DFT results

Task: estimate the r2SCAN+U+rVV10 result for Tutton salt Rb2Cu(SO4)2·6H2O.
Answer: density 2.69 g/cm^3 and energy relative to the most stable decomposition products -5 meV/atom
As measured, it has a density of 2.57 g/cm³.

Task: estimate the r2SCAN+U+rVV10 result for Rb2WCl6 (C2/m).
Answer: stiffness matrix element C46 3.8 GPa

Q: What does DFT (r2SCAN) give for Sc8PtAu2 (C2/m)?
A: The Sc 3d partial density of states at the Fermi level per eV per Sc atom is 0.39, the Pt 5d partial density of states at the Fermi level per eV per Pt atom is 0.11 and the Au 5d partial density of states at the Fermi level per eV per Au atom is 0.050.

Q: What does DFT (r2SCAN) give for Ba2PtAuIn4 (Amm2)?
A: The CIELAB lightness L* is 78, the CIELAB a* is -1, the CIE 1976 b* coordinate is 2 and the CIELAB chroma C* is 2.